First-principles data

* Y2Pt3Cu14 in R-3m: r²SCAN net magnetic moment 0.00 μB/atom
* FePO4 (ferric orthophosphate) in Cmcm: r2SCAN+rVV10 net magnetic moment 0.00 μB/atom
* Hf-Mo-Sn compound HfMoSn4 in I4/mcm: r²SCAN net magnetic moment 0.00 μB/atom
* Cs2NaAlCl6 (cesium sodium aluminum chloride) in Fm-3m: PBEsol net magnetic moment 0.00 μB/atom
* BaMn2S3 in Cmcm: r²SCAN net magnetic moment 0.00 μB/atom
* Ca3AsCl3 in I4_132: r²SCAN net magnetic moment 0.00 μB/atom
* Rb2CrBr2Cl2 in Cmce: r2SCAN+U (remark: the magnetic order is undecided) net magnetic moment 0.57 μB/atom
* Cs2Te (dicesium telluride) in Pnma: HSE06+D3 net magnetic moment 0.00 μB/atom
* α-MgCl2 in R-3m: vdW-DF-cx net magnetic moment 0.00 μB/atom
* β-mercuric peroxide: r2SCAN+rVV10 net magnetic moment 0.00 μB/atom
* CdCoMnSe4 in Imma: r²SCAN net magnetic moment 0.57 μB/atom
* DyCo2NiB2 (dysprosium cobalt nickel boride) in Cmmm: r²SCAN (remark: 4f moments left out) net magnetic moment 0.00 μB/atom
* Tl2ThF6 in P-62m: r²SCAN net magnetic moment 0.00 μB/atom
* Be4AlPS4 in P2_1: PBE net magnetic moment 0.00 μB/atom
* AgHgSI in P2_12_12_1: r2SCAN+D4 net magnetic moment 0.00 μB/atom
* BaTiO3 (barium metatitanate) in Pnma: r²SCAN net magnetic moment 0.00 μB/atom